Simulation summary

Fe2Pd9Sb (P4/mmm) was studied in DFT (r2SCAN), where its total spin moment equals 0.00 μB per formula unit. Within r²SCAN+rVV10, SnWO4 (Pbcn) is found to have a total spin moment of 0.00 μB per formula unit. Within RPBE, hexagonal holmium manganite (P63cm) (remark: 4f moments left out) is found to have a total spin moment of 1.33 μB per formula unit. CaCoCrWSe6 (P1) was studied in DFT (r2SCAN) (remark: the magnetic order is undecided), where its total spin moment equals 0.28 μB per formula unit. Within DFT (r2SCAN), Sc3ZnGa3 (Cmcm) is found to have a total spin moment of 0.00 μB per formula unit. Within DFT (PBEsol), TaCo3Zn2 (P4/mmm) is found to have a total spin moment of 0.11 μB per formula unit. Within DFT (PBEsol), L21 Fe2VSn (remark: in its own antiferromagnetic order) is found to have a total spin moment of 0.00 μB per formula unit. Ge9As (R3m) was studied in r²SCAN+rVV10, where its total spin moment equals 0.00 μB per formula unit. Cu21W11Se2S42 (C2) was studied in DFT (r2SCAN), where its total spin moment equals 0.00 μB per formula unit. CsCl-type MnHg was studied in PW91, where its total spin moment equals 0.00 μB per formula unit. BiBO (R-3) was studied in DFT (r2SCAN), where its total spin moment equals 0.00 μB per formula unit. Within DFT (r2SCAN), La3Ni4Ge4 (Immm) is found to have a total spin moment of 0.00 μB per formula unit. Mg2Rh4TlPb (P4/mmm) was studied in DFT (r2SCAN), where its total spin moment equals 0.00 μB per formula unit. Within hybrid DFT (HSE06), SrMnPb (P4/nmm) (remark: not the ground state) is found to have a total spin moment of 4.84 μB per formula unit. Within DFT (r2SCAN), VCo2Sn (Fm-3m) is found to have a total spin moment of 3.00 μB per formula unit. Within r²SCAN+rVV10, BaNbO2N (P4mm) is found to have a total spin moment of 0.00 μB per formula unit. Within DFT (PBE), Zr3Fe2Sb3P (P63/mcm) is found to have a total spin moment of 0.00 μB per formula unit. (PBrCl2)(POCl3) (P-1) was studied in r²SCAN+D4, where its total spin moment equals 0.00 μB per formula unit. Within DFT (r2SCAN), Rb3Ru2O6 (R3) is found to have a total spin moment of 0.00 μB per formula unit. AlHf3N4 (Pm-3m) was studied in DFT (r2SCAN), where its total spin moment equals 0.00 μB per formula unit. NaGa3Te5 (P213) was studied in r²SCAN+rVV10, where its total spin moment equals 0.00 μB per formula unit. Within DFT (PBEsol), diplatinum silicide (Fm-3m) is found to have a total spin moment of 0.00 μB per formula unit. Within DFT (r2SCAN), monoclinic strontium cobalt tungstate (remark: other calculations of this phase find no net moment) is found to have a total spin moment of 3.0 μB per formula unit. Within DFT (PBEsol), FePbGe (Pbcm) (remark: another spin order may be lower) is found to have a total spin moment of 1.57 μB per formula unit. Ni5Co2Cu4 (Cm) was studied in DFT (PBEsol) (remark: another spin order may be lower), where its total spin moment equals 5.84 μB per formula unit. Within DFT (r2SCAN), MgSrCaFeO6 (F-43m) (remark: another spin order may be lower) is found to have a total spin moment of 4.0 μB per formula unit. Fe6CoGe (R3m) was studied in DFT (r2SCAN), where its total spin moment equals 17.16 μB per formula unit. Within DFT (r2SCAN), CoZr4S8 (C2/m) is found to have a total spin moment of 1.71 μB per formula unit. Mg8B5N10I (Imma) was studied in DFT (r2SCAN), where its total spin moment equals 0.00 μB per formula unit. lithium cobalt phosphate (Pc) was studied in PBE+U, where its total spin moment equals 0.00 μB per formula unit. Within r²SCAN+rVV10, PbSbO2Cl (Cmcm) is found to have a total spin moment of 0.00 μB per formula unit. Within DFT (r2SCAN), Ti2FeCo3GaGe (Cmme) is found to have a total spin moment of 0.00 μB per formula unit.